| compound | space group | case | method | remark | result | observed |
|---|---|---|---|---|---|---|
| glassy SiO2-CaO (molar ratio 61:39) | - | - | r²SCAN+rVV10 | a learned potential made the glass | mass per unit volume 2.72 g cm⁻³ | - |
| HfLa2CaO6 | R3, no. 146 | - | DFT-r2SCAN | - | Hf quadrupolar coupling constant CQ (absolute value) 604 MHz; highest pure quadrupole resonance frequency of hafnium 129 MHz | - |
| HfSi2O6 | P42/mnm, no. 136 | - | DD-r²SCANH with spin-orbit coupling | - | computed band gap Eg 6.46 eV | - |
| SnGaF5 | C2/c, no. 15 | holes | r²SCAN+SOC | - | Seebeck coefficient S at T = 300 K and doping concentration 1e+18 cm⁻³ 771 μV/K; Seebeck coefficient S at T = 300 K and doping concentration 1e+19 cm⁻³ 573 μV/K; Seebeck coefficient S at T = 300 K and doping concentration 1e+20 cm⁻³ 374 μV/K; Seebeck coefficient S at T = 300 K and doping concentration 1e+21 cm⁻³ 171 μV/K | - |
| 1L antimonene contacted by ZrN(100) | - | - | r²SCAN+rVV10 | the sheet didn't stay whole | work per unit area to rigidly separate the interface 1.38 J/m^2; interfacial separation d_int 3.05 Å; contact work function 2.23 eV; ΔE_vac on adding the sheet 1.62 eV | - |
| HfPuBa2O6 | R-3, no. 148 | - | DFT-r2SCAN | - | ΔE_hull 23 meV per atom; E_coh 6.55 eV atom⁻¹; theoretical density 8.42 g cm⁻³; formation energy with SOC -3.497 eV atom⁻¹ | - |
| Ca3RhSn3 | C2/m | - | PET-OMat-S (machine-learned potential) | - | ΔEf -0.66 eV atom⁻¹ | - |
| GaCs2Br5 | I4mm, no. 107 | - | r²SCAN+rVV10 | - | ΔE_hull 52 meV per atom; E_coh 3.02 eV atom⁻¹; theoretical density 4.02 g cm⁻³ | - |
| Sc2N | R-3m | - | DFT-PBEsol | - | (ρλ)_avg over directions 14.55 10⁻¹⁶ Ω m²; bulk resistivity × MFP, basal plane 10.96 10⁻¹⁶ Ω m²; bulk resistivity × MFP, c direction 42.17 10⁻¹⁶ Ω m²; relative energy E_rel (reference: P63mc structure) 3.47 meV per atom; ν_VRH 0.297; aggregate compressional wave velocity VP 6.763 km s⁻¹ | - |
| WNbSSe3 | P3m1, no. 156 | - | HSE06+D3(BJ) | - | computed band gap Eg 0.00 eV | - |
| AgRb3S2 | Ibam, no. 72 | - | r²SCAN+rVV10 shifted to the HSE06 gap | - | n∞ 1.87; optical dielectric constant 3.51; real refractive index (589 nm) 1.95; birefringence in the long-wavelength limit 0.084; birefringence Δn at 589 nm 0.102; Abbe number Vd 14 | - |
| Ge3O3N2 | Pbam, no. 55 | - | DFT-HSE06 | - | computed band gap Eg 3.43 eV | - |
| ordered Cs0.5Rb0.5Se | P-62m, no. 189 | - | r²SCAN+rVV10 | - | Bader volume averaged over Cs sites 40.7 Å3; Bader volume averaged over Rb sites 30.7 Å3; Bader volume averaged over Se sites 42.2 Å3 | - |
| Sr5B3O9F | Pnma, no. 62 | - | DFT-r2SCAN | - | optical dielectric constant 2.84; ionic dielectric constant 7.10; refractive index 1.68; double refraction 0.030; reflectance in the transparent region below the gap 0.065; electronic dipole polarizability 22.6 Å³ per formula unit | - |
| MoV7 | R-3m, no. 166 | - | DFT-r2SCAN | - | bulk modulus 166 GPa | - |
| WScN3 | P21/m, no. 11 | holes | HSE06+SOC | - | Seebeck coefficient S at T = 600 K and doping concentration 1e+18 cm⁻³ 764 μV/K; Seebeck coefficient S at T = 600 K and doping concentration 1e+19 cm⁻³ 566 μV/K; Seebeck coefficient S at T = 600 K and doping concentration 1e+20 cm⁻³ 368 μV/K; Seebeck coefficient S at T = 600 K and doping concentration 1e+21 cm⁻³ 178 μV/K | - |
| Be2FrBO3F2 | R32, no. 155 | +1% equibiaxial strain in (0001) | DFT-r2SCAN | - | lowest Γ-point phonon frequency excluding acoustic modes (imaginary reported as negative) 64.86 cm⁻¹; ⟨ε∞⟩ 2.310; mean long-wavelength refractive index 1.520; signed birefringence (nε − nω) -0.058 | - |
| SrMn(SO4)2 | R-3 | - | DFT-HSE06 | - | maximum absolute local magnetic moment on Mn (atomic-sphere integration) 4.34 μ_B | - |
| CuV2Si | P4/mmm, no. 123 | - | PET-OMat-S (machine-learned potential) | - | lowest Γ-point phonon frequency excluding acoustic modes (imaginary reported as negative) 157.9 cm⁻¹ | - |
| CeLi2CsBr6 | R-3, no. 148 | - | r²SCAN+U | - | magnetic moment 0.10 μB per atom | - |
| Na2BO3H | Pnma, no. 62 | - | DFT-r2SCAN | - | position of the strongest infrared absorption band 2536 cm⁻¹; highest infrared intensity among the vibrational modes 2155 km/mol; IR intensity summed over all modes 5908 km/mol; ωLO,max 2696 cm⁻¹ | - |
| CsAu | I41/acd | - | DFT-r2SCAN | - | theoretical density 7.17 g cm⁻³; ΔE vs. competing phases 60 meV per atom; E_coh 2.35 eV atom⁻¹ | CsAu (CsCl type, Pm-3m): density = 7.065 g/cm³ |
| BaSiSe3 | C2/m, no. 12 | - | PBEsol+D3(BJ) | doubtful: it includes the strain energy of another functional's geometry | ΔEf -1.09 eV atom⁻¹ | - |
| Zn5Y4Ba | P4/mmm, no. 123 | - | DFT-r2SCAN | - | modulus of rigidity (G) 30.5 GPa; Young's modulus 76.9 GPa; Poisson's ratio 0.26; theoretical density 5.59 g cm⁻³; bulk modulus 53.5 GPa; universal anisotropy index (5G_V/GR + KV/KR − 6) 0.37 | - |
| ordered CdTe0.25Se0.25S0.5 | I-42m, no. 121 | iron incorporated on the cadmium sublattice (Fe_Cd), at the defect's most favorable μ limit | r²SCAN+rVV10 with HSE06 band edges | - | formation energy in the +1 charge state with the Fermi level at the valence band maximum -0.32 eV; formation energy in the 0 charge state with the Fermi level at the valence band maximum 0.43 eV; formation energy in the -1 charge state with the Fermi level at the valence band maximum 2.68 eV | - |
| CuGdSrSe3 | Pnma, no. 62 | - | r²SCAN+rVV10 | - | bulk modulus 53 GPa | - |
| Ca3ZnAl | Cmcm | - | DFT-r2SCAN | - | elastic constant C11 58.0 GPa; elastic constant C12 21.1 GPa; elastic constant C13 12.7 GPa; elastic constant C22 40.8 GPa; elastic constant C23 20.1 GPa; elastic constant C33 55.4 GPa | - |
| W5Mo | P4/mmm | - | DFT-HSE06 | - | ΔEf 0.00 eV atom⁻¹ | - |
| VScBa2O6 | Fm-3m, no. 225 | - | PBE+U | - | V/N 13.4 Å^3/atom | - |
| SnY8As3Te4 | R-3m, no. 166 | - | r²SCAN+rVV10 | - | Bader volume averaged over Y sites 16.5 Å3; Bader volume averaged over Sn sites 39.8 Å3; Bader volume averaged over As sites 34.8 Å3; Bader volume averaged over Te sites 40.5 Å3 | - |
| Sr2MgCrN4 | Pmmn | electrons | r²SCAN+SOC | The undoped crystal's own electrons and holes change the coefficient by 10 μV/K or more up to 10¹⁸ per cm³ at 900 K, and the second set's often at heavier doping and lower temperature too. Those values hang on the gap, and on giving electrons and holes the same relaxation time. r2SCAN usually makes a gap too narrow. HSE06 gives these bands a gap of 1.97 eV | Seebeck coefficient S at T = 900 K and doping concentration 1e+18 cm⁻³ -647 μV/K; Seebeck coefficient S at T = 900 K and doping concentration 1e+19 cm⁻³ -499 μV/K; Seebeck coefficient S at T = 900 K and doping concentration 1e+20 cm⁻³ -302 μV/K; Seebeck coefficient S at T = 900 K and doping concentration 1e+21 cm⁻³ -114 μV/K | - |
| CdCu2GeTe2Se2 | C2, no. 5 | nitrogen incorporated on the selenium sublattice (N_Se), at the defect's most favorable μ limit | r²SCAN+rVV10 with HSE06 band edges | - | defect formation energy at mid-gap 2.49 eV | - |